Formula, Space group, Method, Remark, Result
ordered Mg0.5Zn0.5F2, P-42_1m, SevenNet-0 (machine-learned potential), -, unit cell volume 141.2 Å³; number of atoms in the cell 12
UNi5Ge3, Pnma, r2SCAN meta-GGA, -, unit cell volume (36 atoms) 498.6 Å³
Pb3MgI8, R-3m, optB86b-vdW, -, "unit cell volume (hexagonal axes, Z = 3) 1441 Å³"
ZnVO2, R-3m, r2SCAN meta-GGA, -, unit cell volume (hexagonal axes) 117.8 Å³; number of atoms in the cell 12
Ni3AgCu2Al2, Pmmm, MACE-MPA-0 (machine-learned potential), -, unit cell volume 100.4 Å³; number of atoms in the cell 8; volume per atom 12.55 Å³
In4TeN3, Pm-3m, PET-OMAD-S (machine-learned potential), -, unit cell volume 140.1 Å³; number of atoms in the cell 8
WPtAl, P4/nmm, DFT (PBEsol), -, unit cell volume (6 atoms) 90.62 Å³; volume per atom 15.10 Å³
C14H12S6, C2/c, r²SCAN+rVV10, -, unit cell volume (128 atoms) 1513 Å³
AuCuFe2O4, P-6m2, SevenNet-l3i5 (machine-learned potential), -, unit cell volume (Z = 1) 98.50 Å³
MnF2, Pbcn, r²SCAN+U, -, unit cell volume 154.7 Å³; number of atoms in the cell 12; volume per atom 12.89 Å³
V2PdCuS4, P-3m1, PET-MAD-S 1.6 (machine-learned potential), -, unit cell volume (8 atoms) 127.9 Å³; volume per atom 15.99 Å³
Lu4BiSbS4, P4/mmm, MACE-MPA-0 (machine-learned potential), doubtful: it relaxed to a cell whose proportions differ from the given one's by over 8%, unit cell volume (Z = 1) 260.9 Å³